First-principles data

| Formula | Space group | Method | Remark | Total magnetic moment per formula unit [μB] |
|---|---|---|---|---|
| FeTaO4 | F222 | r2SCAN-L | - | 0.00 |
| MnCr2S4 | C2/m | r2SCAN meta-GGA | other calculations of this phase find no net moment | 1.00 |
| AgVO2 | P41212 | PBE+U | another spin order may be lower | 1.99 |
| MgAuScO3 | R-3m | r2SCAN meta-GGA | - | 0.00 |
| Hf3GeC2 | P63/mmc | r2SCAN meta-GGA | - | 0.00 |
| CaMnF5 | C2/c | r2SCAN+U | - | 0.00 |
| La3Sn2I | C2/m | DFT (PBE) | - | 0.00 |
| SiSe2 | Ibam | HSE06 hybrid DFT | - | 0.00 |
| HfVSe3Te | Pm | rVV10 | another spin order may be lower | 1.26 |
| Ag5H2F12 | P21/c | r2SCAN meta-GGA | the magnetic order is undecided | 1.00 |
| Ti3RuAg4 | P4/mmm | OFR2 | another spin order may be lower | 0.72 |
| MoTc3 | Pm-3m | r2SCAN meta-GGA | - | 0.00 |
| Fe3Ge | Pm-3n | AM05 | - | 7.13 |
| VCr3Si | R3m | r2SCAN meta-GGA | - | 0.00 |
| Sr3SnS4 | Pmm2 | r2SCAN+rVV10 | - | 0.00 |
| Fe2O3 | R-3c | TPSS | other calculations of this phase find no net moment | 2.0 |
| MnCoPtNi9 | P4mm | DFT (PBEsol) | another spin order may be lower | 10.78 |
| MnSO4 | Cmcm | revTPSS | other calculations of this phase find no net moment | 5.00 |
| Co4AgCu | Amm2 | HISS | another spin order may be lower | 7.90 |
| TeIBr | P21/m | r2SCAN meta-GGA | - | 0.00 |
| HgCdAsI | P2/m | r2SCAN+rVV10 | - | 0.00 |
| TiMnAs | Pnma | r2SCAN meta-GGA | - | 2.06 |
| LuB3C3 | P63/mcm | r2SCAN meta-GGA | - | 0.00 |
| Cr2Pt2AgAu3 | Fmmm | DFT-LDA | another spin order may be lower | 8.16 |
| SnCoGe | Pbca | DFT (PBE) | - | 0.00 |
| CsKNaTlF6 | P-1 | HSEsol | - | 0.00 |
| MnNpO4 | Cmmm | r2SCAN+U | - | 6.0 |
| Tl2TeBr4 | I4/mmm | r2SCAN+rVV10 | - | 0.00 |
| NbFeSi2 | Pbam | r2SCAN meta-GGA | - | 0.00 |
| PaRuSn | Pnma | DFT (PBEsol) | - | 0.00 |
| NdTeF | P4/nmm | PBEsol+SOC | other calculations of this phase find no net moment | 3.06 |
| CrPtPd6 | P4/mmm | r2SCAN+SOC | other calculations of this phase find no net moment | 2.38 |